Simulation summary

We ran r2SCAN on Sc6Al2BO [Fm-3m, no. 225] and found that its volume is 18.2 Å³/atom.
When Ti2Si2O7 [C2/m, no. 12] is calculated with HSE06, the computed Eg is 3.16 eV.